Computed values

Within r2SCAN+SOC, holes in HP2-SiS2 (space group P21/c) is found to have a Seebeck coefficient at 600 K and a carrier concentration of 1e+18 cm⁻³ of 758 μV/K, a Seebeck coefficient at 600 K and a carrier concentration of 1e+19 cm⁻³ of 559 μV/K, a Seebeck coefficient at 600 K and a carrier concentration of 1e+20 cm⁻³ of 361 μV/K and a Seebeck coefficient at 600 K and a carrier concentration of 1e+21 cm⁻³ of 167 μV/K.